DFT results

ZnInPSe (space group R3m)
functional: derived from G0W0 from HSE06
Eg(G0W0) − Eg(HSE06): 0.30 eV

LiLa4CuO8 (space group Cmmm)
functional: derived from G0W0 from HSE06
Eg(G0W0) − Eg(HSE06): 0.80 eV

chalcopyrite BeGeAs2
functional: derived from G0W0 from HSE06
Eg(G0W0) − Eg(HSE06): 0.36 eV